First-principles data

compound & symmetry & case & theory & remark & result \\
\hline
Ba$_{4}$AsP$_{2}$ & I-42d, #122 & - & r²SCAN+rVV10 & metallic, and in good metals electrons carry most of the heat & Pugh's ductility index (B/G) 2.50; longitudinal wave speed c$_{L}$ 3.39 km/s; transverse sound velocity 1.73 km/s; mean sound speed 1.94 km/s; Debye temperature 179 K; κ$_{ph}$,min 0.37 W m-1 K-1 \\
TaFeTe$_{2}$ & P3m1, #156 & parallel spin configuration & rVV10 & - & net spin moment 0.22 Bohr magnetons per atom \\
Y$_{2}$Se$_{3}$ & P-3m1, #164 & applied [1-100]–[0001] shear of +0.75% & GW (G₀W₀@PBEsol) & - & calculated E$_{g}$^dir 2.465 eV; median energy of optical excitations 5.391 eV \\
2H-WSe$_{2}$ & - & (N$_{\mathrm{Se}}$ + Va$_{\mathrm{W}}$) complex & HSE & shallow levels aren't counted & minimum stable charge -3 e \\
Ti$_{2}$GaN (10-10) (P6$_{3}$/mmc)/AlN (10-10) (P6$_{3}$mc) interface & - & - & r²SCAN+rVV10 with HSE06 band edges & this method failed a lab check: a barrier's change between two metals on one substrate & electron injection barrier 2.61 eV; hole injection barrier 3.04 eV \\
Mo3MnSn2C2 & P3m1 & - & PET-OMat-S (machine-learned potential) & - & cell volume per atom 14.3 A^3/atom \\
Y$_{4}$Ni$_{2}$Ru & C2/m, #12 & - & r²SCAN & - & first-neighbor distance r(Ni–Ni) 2.42 Å; shortest Y–Ru bond length 2.72 Å \\
PdNiTe & Pnma, #62 & (010) slab, film thickness 7.5 Å & r²SCAN+rVV10 & - & electronic DOS in a window of about ±0.2 eV centered on the Fermi energy 0.696 states/eV per atom \\
Nb$_{2}$WCr & P4/mmm, #123 & - & r²SCAN & - & average interband ε₂ between 800 and 2500 nm 40 \\
Ca$_{5}$LaAg$_{6}$ & Cmmm, #65 & - & r²SCAN & - & DOS(E$_{F}$) 0.72 per eV per atom \\
ScGe$_{2}$ (010) (Cmcm)/SiGe (110) (F-43m) interface & - & - & r²SCAN+rVV10 with HSE06 band edges & this method failed a lab check: a barrier's change between two metals on one substrate & electron injection barrier 0.824 eV; hole injection barrier 0.184 eV \\
Ag$_{5}$Al$_{4}$ & P-1, #2 & - & r²SCAN & - & DOS(E$_{F}$) 0.19 per eV per atom \\